DFT results

Compound & Space group & System & experimental value & Theory & Result \\
\hline
monoclinic Ru2Co2Ni & P2/m & - & - & PBEsol+DMFT & electronic specific heat coefficient 70.05 mJ/(mol K²) \\
cubic YAu4Sb & F-43m & - & - & r²SCAN & E_above_hull 121 meV per atom; E_coh 3.80 eV atom⁻¹; total DOS at the Fermi energy 0.14 per eV per atom; Sommerfeld parameter γ from the bare DOS at E_F 1.98 mJ/(mol K²); density ρ 13.3 g/cm^3; ΔH_f (incl. SOC) -0.423 eV atom⁻¹ \\
orthorhombic Sc3MnGa5 & Amm2 & - & - & r²SCAN & E_above_hull 19 meV per atom; E_coh 3.85 eV atom⁻¹; total DOS at the Fermi energy 0.57 per eV per atom; Sommerfeld parameter γ from the bare DOS at E_F 11.97 mJ/(mol K²); density ρ 5.62 g/cm^3 \\
cubic CdZn3Se4 & P-43m & - & - & r²SCAN & S_vib(50 K) 44.0 J/(mol K); S_vib(100 K) 116.8 J/(mol K); S_vib(200 K) 228.8 J/(mol K); S_vib(298 K) 303.2 J/(mol K); S_vib(600 K) 439.2 J/(mol K); S_vib(1000 K) 540.8 J/(mol K) \\
tetragonal Hf2Pd3Hg & P4mm & - & - & r²SCAN & E_above_hull 0.0 meV per atom; E_coh 4.94 eV atom⁻¹; total DOS at the Fermi energy 0.37 per eV per atom; Sommerfeld parameter γ from the bare DOS at E_F 5.22 mJ/(mol K²); density ρ 13.75 g/cm^3; ΔH_f (incl. SOC) -0.714 eV atom⁻¹ \\
tetragonal CaNi2Sb2 & I4/mmm & - & - & PBEsol+DMFT & electronic specific heat coefficient 6.030 mJ/(mol K²) \\
monoclinic KHg2F5 & P21/c & element: F & - & PET-MAD, harmonic, on a structure that the potential relaxed and DFT didn't & upper-to-lower edge frequency ratio of the lowest phonon band gap (machine-learning potential, 1 if no gap) 1; MLIP zero-point energy E_ZPE 33.2 meV per atom; vibrational entropy at 298 K from a machine-learning potential 272.0 J/(mol K); F-projected average phonon frequency ⟨ω⟩ (ML potential) 223 cm^-1; mean force constant ⟨F⟩ of fluorine calculated with a machine-learning interatomic potential 64 N/m \\
cubic MnIn12 & Im-3 & - & - & r²SCAN & E_coh 2.47 eV atom⁻¹; total DOS at the Fermi energy 0.39 per eV per atom; Sommerfeld parameter γ from the bare DOS at E_F 11.8 mJ/(mol K²); density ρ 7.36 g/cm^3 \\
AgInS2 & P3m1 & - & - & GGA-PBEsol & wavenumber of the lowest-lying optical phonon at the Brillouin zone centre (negative if imaginary) 57.33 cm^-1; mean linear thermal expansivity at 300 K 12.99 10⁻⁶/K; in-plane (⊥ c) coefficient of linear thermal expansion at 300 K 11.67 10⁻⁶/K; c-axis coefficient of thermal expansion (CTE) at 300 K 15.64 10⁻⁶/K; overall Grueneisen parameter (T = 300 K) 1.548; constant-pressure heat capacity at 300 K 95.40 J/(mol K) \\
orthorhombic Ba2Ge2Se5 & Pnma & - & - & r²SCAN+rVV10 & heat capacity at 50 K and constant volume 104.4 J/(mol K); heat capacity at 100 K and constant volume 169.2 J/(mol K); heat capacity at 200 K and constant volume 206.1 J/(mol K); heat capacity at 298 K and constant volume 216.0 J/(mol K); heat capacity at 600 K and constant volume 222.3 J/(mol K); heat capacity at 1000 K and constant volume 224.1 J/(mol K) \\
hexagonal SrPd3CuB & P6/mmm & - & - & r²SCAN & E_above_hull 0.0 meV per atom; E_coh 4.52 eV atom⁻¹; total DOS at the Fermi energy 0.23 per eV per atom; Sommerfeld parameter γ from the bare DOS at E_F 3.24 mJ/(mol K²); density ρ 8.30 g/cm^3 \\
CaZn3Si & Imma & - & - & r²SCAN & E_above_hull 100 meV per atom; E_coh 2.49 eV atom⁻¹; total DOS at the Fermi energy 0.28 per eV per atom; Sommerfeld parameter γ from the bare DOS at E_F 3.30 mJ/(mol K²); density ρ 4.83 g/cm^3 \\
trigonal Cs2NaNiBr6 & P-3m1 & - & - & r²SCAN+U+rVV10 & E_above_hull 73 meV per atom; total DOS at the Fermi energy 0.24 per eV per atom; Sommerfeld parameter γ from the bare DOS at E_F 5.6 mJ/(mol K²); density ρ 4.38 g/cm^3 \\
tetragonal HfTaVO6 & P42nm & - & - & r²SCAN+U & heat capacity at 50 K and constant volume 24.3 J/(mol K); heat capacity at 100 K and constant volume 67.5 J/(mol K); heat capacity at 200 K and constant volume 135.0 J/(mol K); heat capacity at 298 K and constant volume 171.0 J/(mol K); heat capacity at 600 K and constant volume 207.9 J/(mol K); heat capacity at 1000 K and constant volume 217.8 J/(mol K) \\
BaSrSn & F-43m & - & - & GGA-PBEsol & wavenumber of the lowest-lying optical phonon at the Brillouin zone centre (negative if imaginary) 93.55 cm^-1; mean linear thermal expansivity at 300 K 14.26 10⁻⁶/K; overall Grueneisen parameter (T = 300 K) 1.129; constant-pressure heat capacity at 300 K 74.94 J/(mol K); standard entropy at 298.15 K 151.98 J/(mol K) \\
orthorhombic Zr2Fe2Al & Immm & uniaxial [100] strain of -3% & - & PBEsol+DMFT & electronic specific heat coefficient 13.225 mJ/(mol K²) \\
orthorhombic Ir2Ni & Immm & - & - & PET-OMAD-S (machine-learned potential) & wavenumber of the lowest-lying optical phonon at the Brillouin zone centre (negative if imaginary) 149.3 cm^-1; mean linear thermal expansivity at 300 K 6.068 10⁻⁶/K; overall Grueneisen parameter (T = 300 K) 2.031; constant-pressure heat capacity at 300 K 71.49 J/(mol K); standard entropy at 298.15 K 96.15 J/(mol K) \\
cubic PdAs2 & Pa-3 & - & - & PET-OMAD-S (machine-learned potential) & mean linear thermal expansivity at 300 K 9.714 10⁻⁶/K; overall Grueneisen parameter (T = 300 K) 1.609; constant-pressure heat capacity at 300 K 70.89 J/(mol K); standard entropy at 298.15 K 92.73 J/(mol K) \\
hexagonal TiO & P-62m & - & TiO (phase not stated): standard entropy = 34.76 J/(mol K) (298 K) & r²SCAN+U & S_vib(50 K) 0.4 J/(mol K); S_vib(100 K) 4.0 J/(mol K); S_vib(200 K) 17.0 J/(mol K); S_vib(298 K) 30.2 J/(mol K); S_vib(600 K) 59.8 J/(mol K); S_vib(1000 K) 84.2 J/(mol K) \\
cubic CaPtH6 & F-43m & - & - & r²SCAN, harmonic, at constant volume & constant-volume heat capacity at 298 K (r2SCAN, harmonic approximation) 88.0 J/(mol K) \\
cubic Li6CoCl8 & Fm-3m & - & - & r²SCAN+U & S_vib(50 K) 30 J/(mol K); S_vib(100 K) 129 J/(mol K); S_vib(200 K) 316 J/(mol K); S_vib(298 K) 448 J/(mol K); S_vib(600 K) 700 J/(mol K); S_vib(1000 K) 890 J/(mol K) \\
cubic YPdAgAu & F-43m & - & - & r²SCAN & E_above_hull 84 meV per atom; E_coh 4.25 eV atom⁻¹; total DOS at the Fermi energy 0.37 per eV per atom; Sommerfeld parameter γ from the bare DOS at E_F 3.48 mJ/(mol K²); density ρ 10.73 g/cm^3; ΔH_f (incl. SOC) -0.619 eV atom⁻¹ \\
monoclinic AgTeO3 & P21/m & - & - & r²SCAN & heat capacity at 50 K and constant volume 29.5 J/(mol K); heat capacity at 100 K and constant volume 53.0 J/(mol K); heat capacity at 200 K and constant volume 84.0 J/(mol K); heat capacity at 298 K and constant volume 100.0 J/(mol K); heat capacity at 600 K and constant volume 117.0 J/(mol K); heat capacity at 1000 K and constant volume 122.0 J/(mol K) \\
cubic NdVO3 & Pm-3m & - & - & PBEsol+DMFT & electronic specific heat coefficient 22.105 mJ/(mol K²) \\
triclinic Rh7Ir4Pt & P-1 & - & - & r²SCAN & E_above_hull 8 meV per atom; E_coh 6.05 eV atom⁻¹; total DOS at the Fermi energy 1.08 per eV per atom; Sommerfeld parameter γ from the bare DOS at E_F 30.6 mJ/(mol K²); density ρ 16.66 g/cm^3; ΔH_f (incl. SOC) -0.037 eV atom⁻¹ \\
tetragonal Rb5CuO2Te & P4/mmm & - & - & r²SCAN+rVV10 & S_vib(50 K) 84.6 J/(mol K); S_vib(100 K) 186.3 J/(mol K); S_vib(200 K) 315.9 J/(mol K); S_vib(298 K) 397.8 J/(mol K); S_vib(600 K) 549.0 J/(mol K); S_vib(1000 K) 662.4 J/(mol K) \\
YMg5Sn6 & C2/m & - & - & r²SCAN & E_above_hull 147 meV per atom; E_coh 2.86 eV atom⁻¹; total DOS at the Fermi energy 0.38 per eV per atom; Sommerfeld parameter γ from the bare DOS at E_F 10.8 mJ/(mol K²); density ρ 5.17 g/cm^3; ΔH_f (incl. SOC) -0.176 eV atom⁻¹ \\
Ag9In4 & P-43m & - & density = 9.9 g/cm³ (Al4Cu9 type) & r²SCAN & E_above_hull 0.0 meV per atom; E_coh 2.78 eV atom⁻¹; total DOS at the Fermi energy 0.16 per eV per atom; Sommerfeld parameter γ from the bare DOS at E_F 4.8 mJ/(mol K²); density ρ 9.71 g/cm^3 \\
RhGe2 & Fm-3m & - & - & PBEsol+DMFT & electronic specific heat coefficient 2.967 mJ/(mol K²) \\
rhombohedral Sc3Pt2 & R-3 & - & - & r²SCAN & E_above_hull 42 meV per atom; E_coh 5.80 eV atom⁻¹; total DOS at the Fermi energy 1.04 per eV per atom; Sommerfeld parameter γ from the bare DOS at E_F 12.25 mJ/(mol K²); density ρ 8.64 g/cm^3; ΔH_f (incl. SOC) -1.112 eV atom⁻¹ \\
cubic NbCrRuZn & F-43m & - & - & r²SCAN & E_above_hull 25 meV per atom; E_coh 4.63 eV atom⁻¹; total DOS at the Fermi energy 0.05 per eV per atom; Sommerfeld parameter γ from the bare DOS at E_F 0.48 mJ/(mol K²); density ρ 8.85 g/cm^3 \\
tetragonal La2Rh3AgGe4 & P-4m2 & - & - & r²SCAN & E_above_hull 70 meV per atom; E_coh 5.04 eV atom⁻¹; total DOS at the Fermi energy 0.63 per eV per atom; Sommerfeld parameter γ from the bare DOS at E_F 14.9 mJ/(mol K²); density ρ 8.51 g/cm^3 \\